{"formula": "trigonal vanadium hemicarbide", "sg": "P-3m1, No. 164", "xc": "SevenNet-l3i5 (machine-learned potential)", "unit cell volume [Å³]": 32.89, "number of formula units Z": 1}
{"formula": "cubic CdY₃O", "sg": "Pm-3m, No. 221", "xc": "r2SCAN meta-GGA", "unit cell volume [Å³]": 109.1, "number of atoms in the cell": 5, "volume per atom [Å³]": 21.82}
{"formula": "cubic NbAgF₆", "sg": "Fm-3m, No. 225", "xc": "r2SCAN meta-GGA", "unit cell volume (32 atoms) [Å³]": 656.0}
{"formula": "monoclinic iron orthovanadate", "sg": "P2/c, No. 13", "xc": "DFT (PBE)", "unit cell volume [Å³]": 135.1, "number of atoms in the cell": 12}
{"formula": "Zn2SeTe", "sg": "R3m", "xc": "Stillinger-Weber (force field)", "unit cell volume (hexagonal axes, 12 atoms) [Å³]": 307.7}
{"formula": "tetragonal SnSiGe₂", "sg": "P-4m2, No. 115", "xc": "PBE+D3(BJ)", "unit cell volume [Å³]": 99.61, "number of formula units Z": 1, "volume per atom [Å³]": 24.90}
{"formula": "tetragonal InAuBa₂O₄", "sg": "P4/mmm, No. 123", "xc": "DFT-LDA", "unit cell volume [Å³]": 142.1, "number of formula units Z": 1}
{"formula": "orthorhombic PdRaSi", "sg": "Pnma, No. 62", "xc": "r2SCAN meta-GGA", "unit cell volume [Å³]": 343.7, "number of atoms in the cell": 12}
{"formula": "orthorhombic Zn₄CuO₅", "sg": "Immm, No. 71", "xc": "DFT (PBEsol)", "unit cell volume (Z = 2) [Å³]": 192.5}
{"formula": "Zn4O3S", "sg": "I-42m", "xc": "DFT (PBEsol)", "unit cell volume [Å³]": 214.3, "number of atoms in the cell": 16}
{"formula": "trigonal VHfC", "sg": "P3m1, No. 156", "xc": "r2SCAN meta-GGA", "unit cell volume (3 atoms) [Å³]": 40.51}
{"formula": "cubic carbon ditelluride", "sg": "Pa-3, No. 205", "xc": "DFT-LDA", "unit cell volume [Å³]": 367.3, "number of atoms in the cell": 12, "volume per atom [Å³]": 30.60}
{"formula": "SrTe", "sg": "P63/mmc", "xc": "DFT (PBEsol)", "unit cell volume (Z = 2) [Å³]": 146.8, "volume per atom [Å³]": 36.69}
{"formula": "hexagonal Zr₈Y", "sg": "P6/mmm, No. 191", "xc": "DFT (PBEsol)", "unit cell volume (Z = 1) [Å³]": 206.7}
{"formula": "orthorhombic Zn₃Cu₂Mg", "sg": "Cmmm, No. 65", "xc": "DFT (PBEsol)", "unit cell volume [Å³]": 174.9, "number of formula units Z": 2, "volume per atom [Å³]": 14.57}
{"formula": "orthorhombic IrTi", "sg": "Pnma, No. 62", "xc": "HSE06 hybrid DFT", "unit cell volume (8 atoms) [Å³]": 120.1, "volume per atom [Å³]": 15.01}
{"formula": "cubic RuTiPb₂O₆", "sg": "Fm-3m, No. 225", "xc": "SevenNet-0 (machine-learned potential)", "unit cell volume (Z = 4) [Å³]": 503.9}
{"formula": "cubic MoLuRa₂O₆", "sg": "Fm-3m, No. 225", "xc": "r²SCAN+D3(BJ)", "unit cell volume [Å³]": 588.8, "number of formula units Z": 4}
{"formula": "orthorhombic NH₄At", "sg": "Imm2, No. 44", "xc": "DFT (PBEsol)", "unit cell volume (12 atoms) [Å³]": 202.7}
{"formula": "monoclinic VNb₂TaO₁₀", "sg": "Pm, No. 6", "xc": "MACE-MPA-0 (machine-learned potential)", "unit cell volume (Z = 1) [Å³]": 197.3}
{"formula": "monoclinic AgCuBaO₂", "sg": "C2/c, No. 15", "xc": "DFT (PBEsol)", "unit cell volume [Å³]": 343.3, "number of formula units Z": 4}
{"formula": "trigonal PbCd₅S₅Te", "sg": "P3m1, No. 156", "xc": "MACE-MPA-0 (machine-learned potential)", "unit cell volume (Z = 1) [Å³]": 353.4}
{"formula": "monoclinic RhSeCl", "sg": "C2/m, No. 12", "xc": "r²SCAN+rVV10", "unit cell volume (12 atoms) [Å³]": 248.3, "volume per atom [Å³]": 20.69}
{"formula": "tetragonal CdCsAs", "sg": "P4/nmm, No. 129", "xc": "r2SCAN meta-GGA", "unit cell volume (6 atoms) [Å³]": 191.8}